PtMn [P4/mmm] by r2SCAN (remark: other calculations of this phase find no net moment) -> total spin moment 4.53 μB/formula unit
GaIr<sub>5</sub>NiFe<sub>5</sub> [P1] by HSE06 (remark: not the ground state) -> net magnetic moment per formula unit 20.47 μB
orthorhombic MnP [Pnma] by LDA (remark: other calculations of this phase find no net moment) -> net magnetic moment 1.45 μB/formula unit
V<sub>2</sub>PBr [Amm2] by HSE06 -> magnetic moment 0.00 μB/formula unit
Bi<sub>2</sub>PoSe<sub>2</sub> [R-3m] by r2SCAN+D4 -> total spin moment per formula unit 0.00 μB
B27 FeB by r2SCAN -> magnetic moment 0.00 μB per formula unit
FeNaGe<sub>2</sub>O<sub>6</sub> [C2/c] by MS1 (remark: not the ground state) -> net magnetic moment 5.0 μB/formula unit
RhSbAs [P2<sub>1</sub>/c] by r2SCAN+rVV10 -> magnetic moment 0.00 μB/formula unit